First-principles data

compound  space group  method  real permittivity ε′ at 633 nm  dielectric loss factor ε″ at 633 nm wavelength
NbPd4Al5  P4/mmm  DFT-r2SCAN  -8.0  13
orthorhombic tantalum niobium germanide (TaNbGe)  Fmmm  DFT-r2SCAN  5.4  25
Ba2AgZn4Ge3  P-4m2  DFT-r2SCAN  6.2  23
monoclinic V-Ni-Pt compound V2Ni6Pt  C2/m  DFT-r2SCAN  -8.5  53
L12 Pt3Cu  Pm-3m  DFT-r2SCAN  -18  23
orthorhombic niobium chromium boride (NbCrB4)  Immm  DFT-r2SCAN  -6.8  23
tetragonal La-Mg-Ni-Ga compound La2MgNi4Ga3  P-4m2  DFT-r2SCAN  -9.6  17
hexagonal ZrTiAsP  P-6m2  DFT-r2SCAN  3.2  22
monoclinic BaPt2GeSb  P21/m  DFT-r2SCAN  -6.4  12
cubic Sc-Mg-Rh-Cu compound ScMgRhCu  F-43m  DFT-r2SCAN  -5.7  8.2
orthorhombic Ta-Mo-Pt compound Ta4Mo3Pt  Pmmm  DFT-r2SCAN  -1.7  37
tetragonal Hf-Mo-Pd compound Hf2MoPd  P4/mmm  DFT-r2SCAN  2.8  22
tetragonal Ca-La-Mg-Ir compound CaLa2MgIr  P4/mmm  DFT-r2SCAN  0.24  14
tetragonal Ta-Co-Ru compound TaCo2Ru  P4/mmm  DFT-r2SCAN  6.9  35
PtCu5  C2/m  DFT-r2SCAN  -11  16
tetragonal Hf-Ti-Pt compound Hf2TiPt  P4/mmm  DFT-r2SCAN  -5.2  25
hexagonal Ba-In-Bi compound BaIn6Bi4  P-6m2  r2SCAN+rVV10  -6.7  38
rhombohedral Lu-Pt-Cu compound LuPt2Cu3  R3m  DFT-r2SCAN  -5.3  24
Rh12Ir3Pt  P4/mmm  DFT-r2SCAN  -37  35
tetragonal Sr-Au-Zn-Al compound SrAu2ZnAl  I-4m2  DFT-r2SCAN  -12  18
Sc6Ir5In  Immm  DFT-r2SCAN  -5.7  9.9
ScNi5Ge2  Immm  DFT-r2SCAN  -7.6  17
tetragonal lanthanum platinum selenide (La5PtSe4)  I4/mmm  r2SCAN+rVV10  -0.35  3.2
monoclinic Y-Pt-Ga compound Y3Pt4Ga2  C2/m  DFT-r2SCAN  -4.4  13
monoclinic Zr-Pt-Zn compound ZrPt2Zn2  P21/m  DFT-r2SCAN  4.8  19
tetragonal Ag-In-Sn compound Ag15InSn4  P4/mmm  DFT-r2SCAN  -16  6.3
orthorhombic Y3Ir2PtIn2Sn  Amm2  DFT-r2SCAN  2.3  14
Au4Zn5  C2/m  DFT-r2SCAN  -20  16
hexagonal calcium rhodium germanide (CaRh2Ge)  P63/mmc  DFT-r2SCAN  -5.0  19
hexagonal titanium tantalum gallium carbide (TiTaGaC)  P63mc  DFT-r2SCAN  4.6  19
tetragonal europium chromium arsenide (EuCr2As2)  I4/mmm  DFT-r2SCAN  3.2  9.7
tetragonal copper aluminum sulfide (Cu4AlS4)  I-42m  DFT-r2SCAN  4.5  0.33